Simulation summary

orthorhombic Mn2CoPb3 in Cmmm, #65
functional: PET-OMat-S (machine-learned potential)
cell volume V (12 atoms): 245.5 Å³
volume per atom: 20.45 Å³

tetragonal BaHfGe in P4/nmm, #129
functional: DFT-PBE
cell volume V (6 atoms): 206.2 Å³

LiMn3Pt4Sn4 in P-43m
functional: HSE12s
cell volume V: 244.2 Å³
number of formula units Z: 1

orthorhombic Pb2Ge3C in Imm2, #44
functional: DFT (r2SCAN)
cell volume V (12 atoms): 288.9 Å³

Rh3Mg2Ga in P4/mmm
functional: PET-MAD-S 1.6 (machine-learned potential)
cell volume V (6 atoms): 85.14 Å³

orthorhombic AlCrP2O2N4 in Pmc2_1, #26
functional: DFT (r2SCAN)
cell volume V: 181.8 Å³
number of formula units Z: 2
volume per atom: 9.090 Å³

B2 AgCd
functional: PET-OMAD-S (machine-learned potential)
cell volume V (2 atoms): 36.21 Å³

tetragonal In2Ga2AlSb5 in I-4m2, #119
functional: PET-OMAD-S (machine-learned potential)
cell volume V: 619.4 Å³
number of atoms in the cell: 20
volume per atom: 30.97 Å³

tetragonal InAlP2 in P-4m2, #115
functional: DFT-PBEsol
cell volume V: 91.00 Å³
number of formula units Z: 1
volume per atom: 22.75 Å³

orthorhombic CsTmZnTe3 in Cmcm, #63
functional: r2SCAN+rVV10
cell volume V (24 atoms): 837.4 Å³

trigonal CdMgZn2Se4 in P3m1, #156
functional: PET-OMat-S+D3(BJ) (machine-learned potential)
cell volume V: 199.5 Å³
number of formula units Z: 1

ringwoodite (Mg2SiO4)
functional: DFT (r2SCAN)
cell volume V (Z = 8): 523.6 Å³
volume per atom: 9.350 Å³

orthorhombic Zr5Co4Ni in Cmcm, #63
functional: DFT (r2SCAN)
cell volume V (Z = 4): 655.6 Å³

NaInO2 in R-3m
functional: DFT (LDA)
cell volume V (hexagonal axes, 12 atoms): 142.8 Å³
volume per atom: 11.90 Å³

trigonal CoGa35N36 in P3m1, #156
functional: r2SCANh
cell volume V (Z = 1): 812.2 Å³
volume per atom: 11.28 Å³

BaCu2SnSe4 in Ama2
functional: r2SCAN+rVV10
cell volume V (32 atoms): 835.5 Å³

monoclinic CsMgUSe3 in P2_1/m, #11
functional: r2SCAN+rVV10
cell volume V (Z = 2): 407.2 Å³
volume per atom: 33.93 Å³

La2NiPd3As4 in C222
functional: HISS+SOC
cell volume V: 372.3 Å³
number of atoms in the cell: 20

orthorhombic Sn3Si3C2Ge4 in Pmm2, #25
functional: DFT (r2SCAN)
cell volume V: 240.5 Å³
number of formula units Z: 1

orthorhombic CaPdSb2 in Cmcm, #63
functional: r2SCAN+rVV10
cell volume V (16 atoms): 401.4 Å³
volume per atom: 25.09 Å³

HgGeS in Pmn21
functional: PET-OMAD-S (machine-learned potential)
cell volume V (Z = 2): 134.9 Å³
volume per atom: 22.49 Å³

Zr3O2 in P-3m1
functional: DFT (r2SCAN)
cell volume V (5 atoms): 72.30 Å³
volume per atom: 14.46 Å³

cubic SrCaOsH6 in F-43m, #216
functional: DFT-PBEsol
cell volume V: 398.9 Å³
number of atoms in the cell: 36
volume per atom: 11.08 Å³

cubic Nb3Sn
functional: SevenNet-l3i5 (machine-learned potential)
cell volume V: 151.7 Å³
number of formula units Z: 2